Computed values

[r2SCAN shifted to the HSE06 gap] CuMg2V2O8 [P21/c]: real part of the refractive index at 589 nm with the electric field 9° off the a axis = 1.98, index of refraction along b at a wavelength of 589 nm = 2.08, RI at 589 nm (close to the ab-plane normal) = 2.13
[r2SCAN+rVV10] film of ScSe(100) (Fm-3m) on K2S(110) (Fm-3m), lattice match 2 (remark: this method failed a lab check: work of separation): ideal work of separation (W_sep) = 0.434 J/m2
[DFT-r2SCAN] Ca2SiO4 [P21/c]: calculated smallest direct gap = 5.46 eV
[DFT-r2SCAN] amorphous Si81La19 oxynitride with 16% N (remark: a learned potential made the glass): low-frequency dielectric constant = 8.495
[DFT-r2SCAN] FeNi2 [Cmcm]: Fe–Ni nearest-neighbor distance = 2.44 Å
[DFT-r2SCAN] BeSiAsP [I212121], at 300 K: frequency at 50% cumulative lattice thermal conductivity = 80 cm^-1, frequency at 90% cumulative lattice thermal conductivity = 175 cm^-1
[DFT-HSE06] V3O4F2 [Pc]: calculated smallest direct gap = 1.80 eV
[DFT-r2SCAN] CoPtW2P4 [P-3m1], at the lattice parameters of CoNiW2P4: nearest-neighbor distance averaged over all atoms = 2.333 Å, average nearest-neighbor distance at the 6-coordinate Pt site = 2.406 Å
[DFT-r2SCAN] AgCuF6 [R-3]: bulk-to-shear modulus ratio = 1.09, v_l = 3.87 km/s, shear-wave speed c_s = 2.49 km/s, mean sound velocity v_m = 2.73 km/s, characteristic Debye temperature Θ = 351 K, κ_L,min = 0.92 W/m·K
[DFT-r2SCAN] YSc3Au4 [R-3m]: calculated bandgap energy = 0.00 eV
[r2SCAN+rVV10] SbAsTe2Se [P3m1]: G-modulus = 18 GPa, Young's modulus = 47 GPa
[DFT-HSE06] LiWSbO6 [Pbcn]: enthalpy of formation = -1.89 eV/atom
[DFT-HSE06] Ba4Ti11O26 [P1]: calculated E_g (with SOC) = 4.20 eV
[DFT-r2SCAN] Na2CuScF7 [Pnma], 300 K: upper cut-off frequency enclosing 50% of the integrated spectral thermal conductivity κ(ω) for 100 nm grains = 57 cm^-1, upper cut-off frequency enclosing 90% of the integrated spectral thermal conductivity κ(ω) for 100 nm grains = 298 cm^-1
[r2SCAN+U+rVV10] TlSnVI6 [P312]: avg. Bader charge (Tl) = 0.61 e, avg. Bader charge (Sn) = 1.09 e, avg. Bader charge (V) = 1.28 e, avg. Bader charge (I) = -0.50 e
[DFT-r2SCAN] BaNd2MnS5 [I4/mcm]: bulk-to-shear modulus ratio = 1.91, v_l = 4.66 km/s, shear-wave speed c_s = 2.59 km/s, mean sound velocity v_m = 2.88 km/s, characteristic Debye temperature Θ = 298 K, κ_L,min = 0.66 W/m·K
[DFT-r2SCAN] Co2Ni [Pnma]: average volume per atom = 10.7 Å³ per atom
[DFT-r2SCAN] HfAuGa [P-6m2]: λ_ep = 0.33, partial λ of the lowest three phonon branches relative to λ_tot = 24 %, superconducting transition temperature = 0.00 K, superconducting Tc from anisotropic theory = 0.00 K, γ (with electron-phonon mass enhancement) = 3.3 mJ/(K² mol of formula units), Fermi-level density of states g(E_F) summed over spin = 0.35 per eV per atom
[DFT-HSE06] Zn2AlTaN4 [Pm]: magnetization M = 0.00 μ_B/atom
[DFT-r2SCAN] YAl2Si2 [P-3m1]: electric field gradient V_zz at Si = -0.51 ×10²¹ V/m², asymmetry parameter of the electric field gradient at Si = 0.00
[DFT-r2SCAN] Sr2PtAu [P21/m]: stiffness matrix element C46 = -1.4 GPa
[DFT-r2SCAN] BaSrYBiO6 [P222]: avg. Bader charge (Ba) = 1.58 e, avg. Bader charge (Sr) = 1.65 e, avg. Bader charge (Y) = 2.21 e, avg. Bader charge (Bi) = 2.61 e, avg. Bader charge (O) = -1.34 e
[DFT-r2SCAN] Y3Ni8In [R3m]: ε_2^inter(3 eV) = 13, ε_2^inter(5 eV) = 7.7
[DFT-r2SCAN] Na8As2S [C2/m]: energy offset between the first and second valence bands = 0.14 eV
[r2SCAN+rVV10] RbCdAuS2 [Pcca]: electric field gradient V_zz at Rb = 2.98 ×10²¹ V/m², asymmetry parameter of the electric field gradient at Rb = 0.02, Rb quadrupolar coupling magnitude = 9.62 MHz, highest NQR transition frequency for Rb = 4.81 MHz, electric field gradient V_zz at Cd = 8.52 ×10²¹ V/m², asymmetry parameter of the electric field gradient at Cd = 0.05
[DFT-r2SCAN] Ba2SnS4 [P21/c]: calculated smallest direct gap = 2.46 eV
[HISS+SOC] Zr4CO3 [Pm-3m]: DOS near E_F (about ±0.4 eV) = 0.329 states/eV per atom, ω_max(Γ) of the simulation cell = 575.7 cm^-1
[r2SCAN+rVV10] BaLa5Te8 [I-4]: ρλ along the worst axis = 53.1 ×10⁻¹⁶ Ω m²
[PET-OMat-S (machine-learned potential)] AgTaSe3 [Cmcm]: lowest ω_opt(Γ) (< 0 if imaginary) = 20.66 cm^-1
[DFT-r2SCAN] Ba2(OH)2IBr [P3m1]: in-plane (ab) hole effective mass = 1.4 m_0
[DFT-r2SCAN] MgB2O(OH)6 [P42/n]: calculated smallest direct gap = 6.41 eV
[DFT-r2SCAN] La2YAlO6 [R-3]: calculated bandgap energy = 4.84 eV